First-principles data

With PBE, we obtain for Tl4Al4P4Sb3As (space group P3m1) (remark: doubtful: the cell and its end members may not have kept one structure) an enthalpy of mixing ΔH_mix from the P3m1 end members TlAlPAs and TlAlPSb of 5.709 meV per atom.
Calculations on HgCd2S3 (space group P3m1) (on the lattice of HgZn2S3) with GLLB-SC yield an electron effective mass m* of 0.14 m_0.
With r2SCAN+rVV10, we obtain for CsYTe2 (space group P63/mmc) an E_f of -1.7 eV per atom.
With r2SCAN+rVV10, we obtain for BaSr2S3 (space group P6_3/mmc, hexagonal) a volume of 29 Å^3/atom.
Calculations on carbon replacing nitrogen in ordered Sc0.5In0.5N (space group R-3m, rhombohedral) (on 1 of 14 sublattice sites) with PBEsol (remark: doubtful: the moment doesn't fit the electron count, so bands are partly filled on this k-mesh) yield a net spin magnetic moment per cell of 0.703 μB and a maximum spin magnetic moment on a single atom of 0.133 μB.
Calculations on LiLuPd2 (space group P4/mmm, tetragonal) with r²SCAN yield a min. plasma freq. over all directions of 4.12 eV, a ħω_p (largest principal component) of 4.39 eV, a Fermi velocity (RMS average) of 7.04 10⁵ m/s, a resistivity scaling figure of merit ρ_0 × λ of 22.4 10⁻¹⁶ Ω m², a ρ_0λ along the optimal transport axis of 19.3 10⁻¹⁶ Ω m² and a ρλ along the worst axis of 24.3 10⁻¹⁶ Ω m².
Calculations on Rh3CuGa2 (space group P-3m1, trigonal) with r²SCAN yield a calculated density of 10.73 g/cm³, a cohesive energy of 4.88 eV per atom and a total DOS at the Fermi energy of 0.44 per eV per atom.
Calculations on Al (under an applied pressure of 20 GPa) with PBEsol yield a lattice parameter a of 3.798 Å, a calculated density of 3.272 g/cm³, an average nearest-neighbor distance ⟨d_NN⟩ of 2.685 Å, a shortest Al–X distance (X in the first shell) of 2.685 Å, a largest Al–ligand distance in the first coordination shell of 2.685 Å and a volumetric strain of -15.33 %. Measurements on Al (cubic, Fm-3m) at ambient pressure find a density of 2.7 g/cm³ (293 K). Measurements on Al (fcc, Fm-3m) at ambient pressure find a = 4.04 Å (298 K).
Calculations on Li2GaBO4 (space group I-4) with r²SCAN yield an electron effective mass m* of 0.56 m_0.
With PET-OMAD-S (machine-learned potential), we obtain for ordered Mg0.5Cd0.5Se (space group P3m1, trigonal) a volume of 27 Å^3/atom.
Calculations on ordered K0.5Li0.5BeF3 (space group I4, tetragonal) with r²SCAN yield a calculated density of 2.07 g/cm³, a decomposition energy ΔE_d (compound minus competing phases) of 20 meV per atom and a cohesive energy of 4.90 eV per atom.
With r²SCAN, we obtain for Rb2HgO2 (space group I4/mmm) a calculated minimum vertical band gap of 2.518 eV.